DFT results

TaPd (P4/nmm) was studied in MACE-MPA-0 (machine-learned potential), where its volume of the unit cell equals 66.16 Å³ and its number of formula units Z equals 2.
Within MACE-MPA-0 (machine-learned potential), AgAlO2 (silver aluminium oxide) (Pna2_1) is found to have a unit cell volume (Z = 4) of 212.4 Å³ and a volume per atom of 13.28 Å³.
Within DFT-r2SCAN, ScPt5Ge (I4/mmm) is found to have a volume of the unit cell of 451.6 Å³ and a number of atoms in the cell of 28.
Ba2ZnTeO6 (R-3m) was studied in PET-MAD-S 1.6 (machine-learned potential), where its volume of the unit cell (hexagonal axes) equals 848.5 Å³ and its number of atoms in the cell equals 60.
Within DFT-r2SCAN, RbLu(SO4)2 (P-3m1) is found to have a conventional cell volume (12 atoms) of 201.8 Å³.
Within DFT-PBEsol, LiSbS2 (C2/c) is found to have a unit cell volume (16 atoms) of 315.0 Å³.
Within MACE-MPA-0 (machine-learned potential), TiNbO4 (P-4m2) is found to have a cell volume V (Z = 1) of 64.54 Å³.
Within DFT-r2SCAN, Sr2ZrPbO6 (Pmma) is found to have a volume of the unit cell (Z = 2) of 286.2 Å³.
MnNi5Cu6 (Immm) was studied in DFT-r2SCAN (remark: doubtful), where its conventional cell volume (Z = 2) equals 269.0 Å³ and its volume per atom equals 11.21 Å³.
ScGa2AlN4 (Cm) was studied in SevenNet-l3i5 (machine-learned potential), where its cell volume V equals 159.1 Å³, its number of formula units Z equals 2 and its volume per atom equals 9.943 Å³.
Within MACE-MPA-0 (machine-learned potential), InGaNAs (Pmm2) (remark: doubtful: it relaxed to a cell whose proportions differ from the given one's by over 8%) is found to have a unit-cell volume of 75.99 Å³ and a number of formula units Z of 1.
Within DFT-r2SCAN, RaIrPtO6 (P312) is found to have a volume of the conventional unit cell (9 atoms) of 144.0 Å³ and a volume per atom of 16.00 Å³.